Calculated properties

| Crystal | Space group | Case | Method | Remark | Result |
|---|---|---|---|---|---|
| TiSnO$_{3}$ | P2$_{1}$/m | Cl replacing O, site 2e at 0.81 0.25 0.33 | r²SCAN+rVV10 with HSE06 band edges | - | zero-phonon line (ZPL) for hole capture at q = 0 1.99 eV; reorganisation energy λ for hole capture by a centre of charge 0 0.62 eV; avg. phonon energy (h⁺ capture at q = 0) 74 meV; lower-bound estimate of the Huang–Rhys parameter S for hole trapping in charge state 0 8.4; classical barrier for nonradiative hole capture in charge state 0 0.76 eV; peak photon energy emitted if hole capture by the 0 charge state is radiative 1.37 eV |
| delafossite LaCuO$_{2}$ | - | Mg replacing La | r²SCAN with HSE06 band edges | further charges may be stable | ZPL energy for electron capture by the 0 charge state 2.95 eV; reorganization energy for electron capture by the q = 0 defect 0.63 eV; average phonon energy for electron capture in charge state 0 51 meV; HR factor S, lower limit (e⁻ capture, charge state 0) 12.4; classical barrier for electron capture by multiphonon emission at a center of charge 0 2.13 eV; luminescence peak if a centre of charge 0 captures an electron radiatively 2.32 eV |
| Cd$_{2}$B$_{2}$O$_{5}$ | P$\bar{1}$ | Ge replacing B, site 2i at 0.33 0.33 0.66 | r²SCAN with HSE06 band edges | - | zero-phonon line (ZPL) for hole capture at q = -1 2.85 eV; reorganisation energy λ for hole capture by a centre of charge -1 1.08 eV; avg. phonon energy (h⁺ capture at q = -1) 67 meV; lower-bound estimate of the Huang–Rhys parameter S for hole trapping in charge state -1 16.1; peak photon energy emitted if hole capture by the -1 charge state is radiative 1.78 eV |
| diamond cubic Si | Fd$\bar{3}$m | Se at a substitutional site | r²SCAN with HSE06 band edges | further charges may be stable | ZPL energy for electron capture by the +2 charge state 0.72 eV; reorganization energy for electron capture by the q = +2 defect 0.09 eV; average phonon energy for electron capture in charge state +2 42 meV; HR factor S, lower limit (e⁻ capture, charge state +2) 2.0; classical barrier for electron capture by multiphonon emission at a center of charge +2 1.18 eV; luminescence peak if a centre of charge +2 captures an electron radiatively 0.63 eV |
| β-AgVO$_{3}$ | Cm | C replacing O, site 2a at 0.43 0 0.85 | r²SCAN with HSE06 band edges | - | ZPL energy for electron capture by the +2 charge state 1.46 eV; reorganization energy for electron capture by the q = +2 defect 0.43 eV; average phonon energy for electron capture in charge state +2 61 meV; HR factor S, lower limit (e⁻ capture, charge state +2) 7.1; classical barrier for electron capture by multiphonon emission at a center of charge +2 0.60 eV; luminescence peak if a centre of charge +2 captures an electron radiatively 1.02 eV |
| Sr2InTaO6 | C2/m | Mg on In's site | r²SCAN with HSE06 band edges | further charges may be stable | ZPL energy for electron capture by the 0 charge state 4.76 eV; reorganization energy for electron capture by the q = 0 defect 1.27 eV; average phonon energy for electron capture in charge state 0 49 meV; HR factor S, lower limit (e⁻ capture, charge state 0) 26.0; classical barrier for electron capture by multiphonon emission at a center of charge 0 2.39 eV; luminescence peak if a centre of charge 0 captures an electron radiatively 3.49 eV |
| Sr$_{6}$CaZr(BO$_{3}$)$_{6}$ | R$\bar{3}$ | O-site vacancy, site 18f at 0.01 0.26 0.19 | r²SCAN with HSE06 band edges | - | zero-phonon line (ZPL) for hole capture at q = 0 3.58 eV; reorganisation energy λ for hole capture by a centre of charge 0 1.45 eV; avg. phonon energy (h⁺ capture at q = 0) 88 meV; lower-bound estimate of the Huang–Rhys parameter S for hole trapping in charge state 0 16.5; classical barrier for nonradiative hole capture in charge state 0 0.79 eV; peak photon energy emitted if hole capture by the 0 charge state is radiative 2.14 eV |
| beta-Ga$_{2}$O$_{3}$ | C2/m | B replacing Ga, site 4i at 0.09 0 0.29 | r²SCAN with HSE06 band edges | - | ZPL energy for electron capture by the +1 charge state 3.07 eV; reorganization energy for electron capture by the q = +1 defect 1.30 eV; average phonon energy for electron capture in charge state +1 69 meV; HR factor S, lower limit (e⁻ capture, charge state +1) 18.8; classical barrier for electron capture by multiphonon emission at a center of charge +1 0.61 eV; luminescence peak if a centre of charge +1 captures an electron radiatively 1.77 eV |
| Na$_{3}$AsS$_{3}$ | P2$_{1}$3 | N replacing S | r²SCAN with HSE06 band edges | - | ZPL energy for electron capture by the 0 charge state 1.61 eV; reorganization energy for electron capture by the q = 0 defect 0.80 eV; average phonon energy for electron capture in charge state 0 37 meV; HR factor S, lower limit (e⁻ capture, charge state 0) 21.9; classical barrier for electron capture by multiphonon emission at a center of charge 0 0.20 eV; luminescence peak if a centre of charge 0 captures an electron radiatively 0.80 eV |
| Ca2NF | Fd-3m | Mn on Ca's site | r²SCAN with HSE06 band edges | - | ZPL energy for electron capture by the +2 charge state 1.70 eV; reorganization energy for electron capture by the q = +2 defect 0.70 eV; average phonon energy for electron capture in charge state +2 55 meV; HR factor S, lower limit (e⁻ capture, charge state +2) 12.7; classical barrier for electron capture by multiphonon emission at a center of charge +2 0.36 eV; luminescence peak if a centre of charge +2 captures an electron radiatively 1.00 eV |
| ordered Mg$_{0.25}$Cd$_{0.5}$Zn$_{0.25}$Se | I$\bar{4}$ | Li replacing Cd, site 2c at 0 0.5 0.25 | r²SCAN+rVV10 with HSE06 band edges | further charges may be stable | ZPL energy for electron capture by the 0 charge state 1.84 eV |
| GeSb$_{4}$S$_{7}$ | P2$_{1}$/m | S-on-Ge antisite defect | r²SCAN+rVV10 with HSE06 band edges | further charges may be stable | ZPL energy for electron capture by the +2 charge state 1.01 eV; classical barrier for electron capture by multiphonon emission at a center of charge +2 0.01 eV |